HSE06 hybrid DFT run on pyrochlore Sc2Si2O7 finished: theoretical smallest direct gap = 5.75 eV
GAM run on gray As, -3% uniaxial strain along [11-20] finished: theoretical energy gap = 0.00 eV; vs experiment: unstrained As (grey amorphous): band gap = 1.2 eV (300 K)